BInN2 [R-3m]
functional: PET-OMat-S (machine-learned potential)
unit-cell volume (hexagonal axes): 109.4 Å³
number of formula units Z: 3